Calculated properties

[r²SCAN+rVV10] potassium plutonium hafnium telluride K₂Pu₂HfTe₆ (C2/m): magnitude of CQ(Hf) = 279 MHz, highest-frequency Hf NQR line = 53.6 MHz
[r2SCAN] strontium tin vanadium oxide Sr₃Sn₂VO₉ (C2/m), tin-119 Mössbauer spectra: Sn isomer shift δ (vs. CaSnO₃ or SnO₂) = -0.02 mm/s, Sn Mössbauer ΔEQ = -0.29 mm/s, principal component of the electric field gradient at the tin site = 3.43 ×10²¹ V/m², asymmetry parameter η of the Sn EFG tensor = 0.13
[PBEsol] sodium scandium tungsten oxide NaScW₂O₈ (P3̄m1) (remark: doubtful: two programs disagree under PBEsol): imaginary part of the refractive index at 193 nm = 1.019
[r2SCAN] HfWZn₄ intermetallic (F4̄3m): calculated Eg (with SOC) = 0.00 eV